DFT results

## NaCdIrH6 in F-43m, on the lattice of NaMgIrH6
r²SCAN results
lowest optical-branch frequency at the BZ center (negative for an imaginary mode): 86.79 1/cm
ε<sub>∞</sub> (isotropic average): 4.670
n<sub>avg</sub> (long-wavelength limit, mean over directions): 2.161
linear birefringence (e-ray index minus o-ray index): 0.000

## Sr2MgPd4As3 in P-4m2
r²SCAN results
400–700 nm absorption cross section per volume of a sphere in water in the small-particle limit: 27 μm²/μm³
700–1350 nm absorption cross section per volume of a sphere in water in the small-particle limit: 8.6 μm²/μm³

## C11H8Fe2O7Te2 in P-1
r2SCAN+rVV10 results
NN H–C separation: 1.09 Å
NN C–O separation: 1.15 Å
C–C nearest-neighbor distance: 1.51 Å
NN Fe–C separation: 1.75 Å
NN C–Te separation: 2.16 Å

## monoclinic La<sub>5</sub>Rh<sub>2</sub>O<sub>12</sub> in C2/m
r²SCAN results
maximum local spin magnetic moment μ<sub>spin</sub> within a sphere: 0.68 μ_B

## trigonal SnGeSi<sub>4</sub> in P3m1, In<sub>Ge</sub> center (next to 1 Ge and 3 Si), 1 in every 6 substituted
SG4 results
remark: doubtful: it includes the strain energy of another functional's geometry
ΔE<sub>sub</sub>: 0.58 eV

## monoclinic ordered Ga<sub>0.6</sub>Al<sub>0.4</sub>P<sub>0.6</sub>Sb<sub>0.4</sub> in Cm, neutral V<sub>P</sub> center (site 1 of 2), supercell size: 30 atoms
r²SCAN results
average nearest-neighbor outward relaxation at the defect site: -0.245 Å
max. displacement of host atoms: 0.984 Å

## triclinic Sr<sub>2</sub>YF<sub>7</sub> in P1
r²SCAN results
calculated density: 4.71 g/cm³
formation energy with respect to competing phases: 1 meV per atom
cohesive energy: 5.74 eV atom⁻¹

## monoclinic K<sub>2</sub>ZnBr<sub>4</sub> in P2<sub>1</sub>, hole carriers
r2SCAN with spin–orbit coupling results
maximum power factor divided by relaxation time at 300 K: 7.7 ×10¹⁰ W/(m K² s)
maximum power factor divided by relaxation time at 600 K: 16 ×10¹⁰ W/(m K² s)
maximum power factor divided by relaxation time at 900 K: 19 ×10¹⁰ W/(m K² s)

## Ba2Zr6BCl17 in I4/m
r2SCAN+rVV10 results
NN Zr–B separation: 2.29 Å
NN Zr–Cl separation: 2.54 Å
NN Ba–Cl separation: 3.15 Å

## P-3m1 Ti2O(0001) on P-3m1 Nd2O3(0001)
r2SCAN+rVV10 results
minimum atom–atom distance between film and substrate: 2.06 Å
dipole-induced potential shift at the interface: 2.28 eV

## orthorhombic FeF<sub>3</sub> in Cmcm
r2SCAN+U results
ΔH<sub>f</sub>: -2.47 eV atom⁻¹
experiment: FeF3 (trigonal, R-3c): formation enthalpy -1042 kJ/mol

## monoclinic Tl<sub>3</sub>InV<sub>2</sub>Cl<sub>9</sub> in C2/m
r2SCAN+U+rVV10 results
⟨q<sub>Bader</sub>⟩(Tl): 0.80 e
⟨q<sub>Bader</sub>⟩(In): 0.87 e
⟨q<sub>Bader</sub>⟩(V): 1.62 e
⟨q<sub>Bader</sub>⟩(Cl): -0.72 e

## HfSbS in C2/m
r²SCAN results
occupied S 3p band centre relative to E<sub>F</sub>: -4.12 eV

## tetragonal VNi<sub>2</sub>Al<sub>3</sub> in P4/mmm
MACE-MPA-0 (machine-learned potential) results
ΔH<sub>f</sub>: -0.50 eV atom⁻¹

## monoclinic ordered Sn<sub>0.25</sub>Ge<sub>0.75</sub>S in Pm, hole carriers
HSE06 with spin–orbit coupling results
highest power factor normalised by the relaxation time at 300 K with a Seebeck coefficient of magnitude no less than 100 microvolts per K: 11 ×10¹⁰ W/(m K² s)

## rhombohedral ordered Cs<sub>0.5</sub>Li<sub>0.5</sub>PbBr<sub>3</sub> in R3
r2SCAN+rVV10 results
average electron effective mass: 0.73 m_0